DFT results

[r²SCAN with HSE06's shift] Se-In glass (11 at.% In, balance Se): n at 1550 nm = 2.799
[r²SCAN with HSE06's shift] Se-Te-Sb-Ge glass (26 at.% Te, 24 at.% Sb and 20 at.% Ge, balance Se) (remark: a learned potential made the glass): n at 1550 nm = 4.062
[r²SCAN with HSE06's shift] Te-Ge-S glass (28 at.% Ge and 25 at.% S, balance Te) (remark: a learned potential made the glass): n at 1550 nm = 3.386
[r²SCAN with HSE06's shift] amorphous Sb30Si15Se55 (remark: a learned potential made the glass): n at 1550 nm = 2.997